DFT results

Compound & Space group & Method & Result \\
\hline
Cs$_2$MgH$_4$ & I4/mmm, tetragonal & HSE & electronic dielectric constant 3.37; refractive index n 1.84; birefringence 0.059; reflectivity below the band gap 0.087; electronic polarizability 14.4 Å³ per formula unit \\
Pb$_2$SnZnTe$_4$ & Pm, monoclinic & MACE-MPA-0 (machine-learned potential) & lowest Γ-point phonon frequency excluding acoustic modes (imaginary reported as negative) 18.39 1/cm \\
CsHS & P2$_1$/m, monoclinic & GGA-PBEsol & lowest Γ-point phonon frequency excluding acoustic modes (imaginary reported as negative) 14.39 1/cm; mean electronic dielectric constant ε$_∞$ 2.985; zero-frequency electronic refractive index (directional average) 1.728 \\
Ba$_5$Ti$_2$Tc$_2$O$_{13}$ & Cmcm, orthorhombic & r²SCAN & bulk modulus K 150 GPa \\